Calculated properties

| Crystal | Space group | Functional | M_tot per f.u. [μ_B] |
|---|---|---|---|
| Cs2In7Sb | P-4m2 | r2SCAN | 0.00 |